Crystal	Space group	Theory	E_form [eV atom⁻¹]	observed
U2Se3S	C2/m	r2SCAN+rVV10	-1.6	-
Zr3As2Se2	R-3m	rev-vdW-DF2	-1.2	-
TlBi2CuS4	Cmcm	r2SCAN+rVV10	-0.4	-
Th3Si2	P4/mbm	vdW-DF3-opt2	-0.7	formation enthalpy -284.9 kJ/mol (tetragonal, 298 K)
Sc3Co2Pd	P4/mmm	r2SCAN+rVV10	-0.6	-
Sn2TiS2Se4	P3m1	r2SCAN+D3(BJ)	-0.8	-
ScZrPtCu	F-43m	r²SCAN	-0.7	-
C2H15MgNO11S	P-1	r2SCAN+rVV10	-1.2	-
RbTmMo2O8	C2/c	r²SCAN	-2.6	-
Rb2NaAu7	Cmmm	r²SCAN	-0.3	-
Ag3InF7	Cm	r²SCAN	-1.8	-
Rb2PH	Pnma	r2SCAN+rVV10	-0.4	-